DFT results

Within PBEsol+DMFT, intermetallic Ti2FeIr (P4/mmm) is found to have an electronic heat capacity coefficient γ of 17.340 mJ/(mol K²).

Within r²SCAN, strontium silver germanide (Sr6Ag3Ge5) (Cm) is found to have an energy above hull of 5 meV/atom, a cohesive energy of 3.35 eV/atom, a states at Fermi level of 0.42 per eV per atom, an unenhanced Sommerfeld coefficient of 13.7 mJ/(mol K²) and a density of 5.30 g/cm³.

Within PBEsol+DMFT, intermetallic Nb6AlSn (Pm-3) is found to have an electronic heat capacity coefficient γ of 35.416 mJ/(mol K²).

intermetallic Zr2Mn (C2/m) was studied in r²SCAN, where its energy above hull equals 77 meV/atom, its cohesive energy equals 4.88 eV/atom, its states at Fermi level equals 0.92 per eV per atom, its unenhanced Sommerfeld coefficient equals 6.51 mJ/(mol K²) and its density equals 6.36 g/cm³.

lanthanum copper antimonide (La2CuSb4) (P-4m2) was studied in r2SCAN+rVV10, where its energy above hull equals 6 meV/atom, its cohesive energy equals 4.32 eV/atom, its states at Fermi level equals 0.35 per eV per atom, its unenhanced Sommerfeld coefficient equals 5.74 mJ/(mol K²), its density equals 7.12 g/cm³ and its formation energy with spin-orbit coupling equals -0.930 eV/atom.

Within r²SCAN, Pd4TiZrHfAs4 (Pm) is found to have an energy above hull of 29 meV/atom, a cohesive energy of 4.88 eV/atom, a states at Fermi level of 0.13 per eV per atom, an unenhanced Sommerfeld coefficient of 3.3 mJ/(mol K²), a density of 8.90 g/cm³ and a formation energy with spin-orbit coupling of -0.821 eV/atom.

Within r2SCAN+rVV10, praseodymium bromide (PrBr3) (P63/m) is found to have an isochoric heat capacity (50 K) of 46.4 J/(mol K), an isochoric heat capacity (100 K) of 79.6 J/(mol K), an isochoric heat capacity (200 K) of 94.0 J/(mol K), an isochoric heat capacity (298 K) of 97.2 J/(mol K), an isochoric heat capacity (600 K) of 99.2 J/(mol K) and an isochoric heat capacity (1000 K) of 99.6 J/(mol K). In the lab, it shows a heat capacity of 101.7 J/(mol K) (298.15 K).

Within r²SCAN, Ni2IrZn3 (P-3m1) is found to have an energy above hull of 9 meV/atom, a cohesive energy of 3.72 eV/atom, a states at Fermi level of 0.21 per eV per atom, an unenhanced Sommerfeld coefficient of 2.94 mJ/(mol K²), a density of 11.35 g/cm³ and a formation energy with spin-orbit coupling of -0.241 eV/atom.

CoCu3 (I4/mmm) was studied in PBEsol+DMFT, where its electronic heat capacity coefficient γ equals 60.20 mJ/(mol K²).

Within r²SCAN, CaYCo4Ge4 (P4/mmm) is found to have an energy above hull of 6 meV/atom, a cohesive energy of 4.53 eV/atom, a states at Fermi level of 0.39 per eV per atom, an unenhanced Sommerfeld coefficient of 9.2 mJ/(mol K²) and a density of 6.84 g/cm³.

SrNiCuSi (P63mc) was studied in PBEsol+DMFT, where its electronic heat capacity coefficient γ equals 5.172 mJ/(mol K²).

Within r²SCAN, intermetallic Ti2VAl (Cmcm) is found to have an energy above hull of 3 meV/atom, a cohesive energy of 4.69 eV/atom, a states at Fermi level of 0.56 per eV per atom, an unenhanced Sommerfeld coefficient of 5.28 mJ/(mol K²) and a density of 4.49 g/cm³.

Within r²SCAN, Sc6Co2As (Immm) is found to have an energy above hull of 82 meV/atom, a cohesive energy of 4.47 eV/atom, a states at Fermi level of 0.60 per eV per atom, an unenhanced Sommerfeld coefficient of 12.78 mJ/(mol K²) and a density of 4.42 g/cm³.

intermetallic HfNiZn2 (Cmcm) was studied in r²SCAN, where its energy above hull equals 34 meV/atom, its cohesive energy equals 3.81 eV/atom, its states at Fermi level equals 0.52 per eV per atom, its unenhanced Sommerfeld coefficient equals 4.92 mJ/(mol K²), its density equals 10.35 g/cm³ and its formation energy with spin-orbit coupling equals -0.324 eV/atom.

MnAl4 (Im-3m) (double counting: fixed, bands: r2scan, kelvin: 600) was studied in r2SCAN+DMFT at 600 K with a fixed double counting, where its magnetic ions' share of the states at the poorer edge of the gap by DMFT, taken as 0 if there is no gap or a wide band sets it equals 0.00 % and its electronic heat capacity coefficient by DMFT equals 11.0 mJ/(mol K²).

intermetallic V3Fe (Pm-3n) was studied in r²SCAN, where its energy above hull equals 13 meV/atom, its cohesive energy equals 4.74 eV/atom, its states at Fermi level equals 0.89 per eV per atom, its unenhanced Sommerfeld coefficient equals 8.40 mJ/(mol K²) and its density equals 6.94 g/cm³.